Simulation summary

crystal & space group & functional & result \\
\hline
hexagonal LaCl3 & P63/m & PET-MAD-S 1.6 (machine-learned potential) & unit cell volume 215.6 Å³; number of formula units Z 2; volume per atom 26.94 Å³ \\
SrB2S4 & Cccm & PBEsol & cell volume V (28 atoms) 529.8 Å³ \\